β-FeB (Pnma) by SevenNet-0 (machine-learned potential) -> unit cell volume (Z = 4) 63.82 Å³
Cs2CdSnBr5Cl (Amm2, no. 38) by SevenNet-0 (machine-learned potential) -> cell volume V 747.0 Å³, number of formula units Z 2, volume per atom 37.35 Å³
Sr2MgIr3As4 (P-4m2, no. 115) by r²SCAN -> unit cell volume (10 atoms) 196.5 Å³
Li3AlGa2O6 (C2/m, no. 12) by r²SCAN -> unit cell volume (Z = 2) 204.9 Å³, volume per atom 8.536 Å³
Al3SbSe4 (C2/m, no. 12) by r2SCAN+rVV10 -> volume of the unit cell 914.9 Å³, number of atoms in the cell 32
K2HfCl2Br4 (C2/m) by r²SCAN -> unit cell volume 569.5 Å³, number of formula units Z 2
Os (P63/mmc, no. 194) by r²SCAN -> cell volume (2 atoms) 28.03 Å³, volume per atom 14.01 Å³
bixbyite In2O3 (Ia-3, no. 206) by r2SCAN0 -> unit cell volume 1022 Å³, number of atoms in the cell 80
B5N2SbPAs (Cm, no. 8) by r2SCAN+SOC -> unit-cell volume 212.2 Å³, number of formula units Z 2
PbCd2O4 (Pbam, no. 55) by r²SCAN -> volume of the conventional unit cell 187.7 Å³, number of formula units Z 2, volume per atom 13.41 Å³
Y4AlSb5 (I4/m, no. 87) by r²SCAN -> unit cell volume 579.8 Å³, number of formula units Z 2
Ag2InGa2 (C2/m) by r²SCAN -> cell volume V 204.1 Å³, number of formula units Z 2
RbGeF3 (Amm2, no. 38) by r²SCAN -> cell volume 189.2 Å³, number of formula units Z 2
Mn2PtAl2 (C2/m) by r2SCAN+rVV10 -> volume of the unit cell (Z = 2) 140.4 Å³
BiBr (C2/m, no. 12) by r2SCAN+D3(BJ) -> cell volume V (16 atoms) 560.8 Å³
C16 Zr2Ni (I4/mcm, no. 140) by PBEsol -> unit-cell volume 212.4 Å³, number of atoms in the cell 12
KLaNi4P4 (P4/nmm, no. 129) by r²SCAN -> conventional cell volume 346.2 Å³, number of formula units Z 2, volume per atom 17.31 Å³
Ge3Si6C (R3m) by r²SCAN -> volume of the conventional unit cell (hexagonal axes, 30 atoms) 566.7 Å³
1T-HfTe2 (P-3m1, no. 164) by LDA -> unit cell volume 82.10 Å³, number of atoms in the cell 3, volume per atom 27.37 Å³
Ti2RhSi2 (C2/m, no. 12) by r²SCAN -> unit cell volume (20 atoms) 296.3 Å³, volume per atom 14.82 Å³
Hf2TiS6 (P-31m) by r2SCAN+D4 -> volume of the unit cell 195.4 Å³, number of atoms in the cell 9, volume per atom 21.71 Å³
VNO2Cl6 (Cmmm, no. 65) by HSE06+D3 -> unit cell volume (20 atoms) 451.4 Å³, volume per atom 22.57 Å³
CaAl2Ge2O8 (P-3, no. 147) by PBEsol+D3 -> volume of the conventional unit cell (Z = 1) 176.6 Å³
B2 RuZr by PET-OMAD-S (machine-learned potential) -> conventional cell volume (2 atoms) 33.68 Å³
YCoGa4 (Cmcm) by PBE -> volume of the conventional unit cell 412.8 Å³, number of formula units Z 4
FePt7Si2 (I4/mmm) by PBEsol -> unit cell volume 298.9 Å³, number of formula units Z 2
δ-WC by PET-MAD-S 1.6 (machine-learned potential) -> cell volume 21.07 Å³, number of atoms in the cell 2
Hf2TiCN2 (I4/mmm) by PET-OMat-S (machine-learned potential) -> unit cell volume (Z = 2) 136.0 Å³, volume per atom 11.34 Å³
A15 V3Ge (Pm-3n, no. 223) by r²SCAN -> conventional cell volume 106.2 Å³, number of formula units Z 2
Li2Ni5Ga3 (Cmcm, no. 63) by PBE -> volume of the unit cell (40 atoms) 516.8 Å³
InS (R-3m) by r2SCAN+D3(BJ) -> unit-cell volume (hexagonal axes, 12 atoms) 317.9 Å³
Zr8CuNiGa2 (P422, no. 89) by MACE-MPA-0 (machine-learned potential) -> unit cell volume 236.5 Å³, number of atoms in the cell 12